Computed values

compound	space group	theory	remark	result
UPbBa₂S₆	C2/m	r2SCAN+rVV10 shifted to the HSE06 gap	-	refractive index n (λ → ∞) 2.70; high-frequency relative permittivity 7.29; RI at 589 nm 3.31; long-wavelength birefringence 0.047; birefringence at 589 nm 0.100; lowest photon energy with direct absorption coefficient α_dir ≥ 1 μm⁻¹ 2.15 eV
TaTiCaNaO₆	P2₁	r2SCAN meta-GGA	-	bulk elastic modulus 150 GPa
In3Te4	R-3m	PBEsol + spin-orbit coupling	-	Drude plasma frequency in the a direction 3.6 eV; Drude plasma energy ħω_p in the c direction 2.3 eV
CuGdBaTe₃	Cmcm	r2SCAN+rVV10	without LO-TO splitting	ω_max(Γ) 152 cm⁻¹